Calculated properties

r2SCAN+U gives GeVF4 (Pmn2_1) a density of 4.00 g/cm³. DFT (r2SCAN) gives MgAl2GeAs4 (Pmn2_1) a density of 3.94 g/cm³, an energy above competing phases of 14 meV/atom and a cohesive energy of 3.51 eV/atom. DFT (r2SCAN) gives Hf7SiO16 (P1) a density of 9.46 g/cm³, an energy above competing phases of 96 meV/atom and a cohesive energy of 7.56 eV/atom. DFT (r2SCAN) predicts that TiWSi4 (P4/mmm) has a density of 6.96 g/cm³, an energy above competing phases of 91 meV/atom, a cohesive energy of 5.56 eV/atom and a states at Fermi level of 0.29 per eV per atom. DFT (r2SCAN) predicts that Hf5ZnSb2 (I4/mcm) has a density of 12.12 g/cm³, an energy above competing phases of -2 meV/atom, a cohesive energy of 5.30 eV/atom and a states at Fermi level of 0.53 per eV per atom. DFT (r2SCAN) gives amorphous Co79P11Nb10 (remark: a learned potential made the glass) a density of 8.493 g/cm³, a mean coordination of 12.435, a mean bond length of 2.544 Å and a formation energy of -0.047 eV/atom. DFT (r2SCAN) gives Sr2In3N2 (Cmcm) a density of 6.21 g/cm³, a cohesive energy of 3.39 eV/atom and a states at Fermi level of 0.178 per eV per atom. r2SCAN+rVV10 gives LiTa4Se8 (C2/m) a density of 8.29 g/cm³, an energy above competing phases of -7 meV/atom, a cohesive energy of 5.38 eV/atom and a states at Fermi level of 0.33 per eV per atom. DFT (r2SCAN) predicts that Mo4V2C3 (P31m) has a density of 8.070 g/cm³, a mean distance to the nearest neighbour of 2.056 Å, a lattice constant a of 5.200 Å, a lattice constant c of 4.584 Å and a mean distance from the Mo site to its 3 nearest neighbours of 2.105 Å. DFT (r2SCAN) gives Ti5Mo4Zn (P4/mmm) a density of 7.28 g/cm³. DFT (r2SCAN) gives RbHfF5 (Cmce) a density of 5.71 g/cm³. DFT (r2SCAN) gives BaCuAlSi2 (I-4m2) a density of 4.75 g/cm³. DFT (r2SCAN) gives Li2Sc2HfC2O2 (R-3m) a density of 5.77 g/cm³, an energy above competing phases of 21 meV/atom, a cohesive energy of 6.11 eV/atom and a states at Fermi level of 0.09 per eV per atom. DFT (r2SCAN) predicts that β-Li3PO4 (Pmn21) has a density of 2.51 g/cm³, an energy above competing phases of -151 meV/atom and a cohesive energy of 5.02 eV/atom. Experimentally, it has a density of 2.46 g/cm³ (lithiophosphate, measured specific gravity). r2SCAN+rVV10 predicts that Pt2InTe3 (P-3m1) has a density of 9.91 g/cm³, an energy above competing phases of 1 meV/atom, a cohesive energy of 4.22 eV/atom and a states at Fermi level of 0.26 per eV per atom. DFT (r2SCAN) gives NaBa4SiS4 (I-4) a density of 3.81 g/cm³, an energy above competing phases of 47 meV/atom and a cohesive energy of 4.48 eV/atom.